DFT results

r2SCAN's harmonic phonons, and in part a learned potential's expansion of a structure that it relaxed and DFT didn't predicts that alpha-aluminum oxide has a zero-point shift of the gap, with r2SCAN's phonons of -838 meV, a shift of the gap at 300 K from the static crystal's, with r2SCAN's phonons of -933 meV and a change of the gap with temperature near 300 K, with r2SCAN's phonons of -0.780 meV/K.